Crystal	Symmetry	Method	Cell volume V [Å³]	Number of atoms in the cell	Volume per atom [Å³]
SnSi2	C2/m	PET-OMat-S (machine-learned potential)	298.7	12	24.89